At the r2SCAN meta-GGA level, tetragonal CuPd3Zn5 [I4mm] shows a mean atomic volume of 13.6 A^3/atom. According to r2SCAN meta-GGA, tetragonal CLaSi2Ti2 [P4/mmm] (in the LaV2Si2C lattice) has a nearest-neighbor distance averaged over all atoms of 2.265 Å and an average Ti-site bond length (2 nearest neighbors) of 2.038 Å. At the PET-OMAD-S (machine-learned potential) level, cubic ordered PbSe0.75S0.25 [Pm-3m] shows a mean atomic volume of 27.8 A^3/atom. According to r²SCAN+rVV10, orthorhombic NbS8W3 [Pmm2] has a zz component of the Nb electric-field-gradient tensor in its principal axis system of -6.01 ×10²¹ V/m², a Nb quadrupolar asymmetry parameter ηQ of 0.03, an absolute value of the nuclear quadrupole coupling constant of niobium of 46.5 MHz and a highest-frequency Nb NQR line of 7.75 MHz.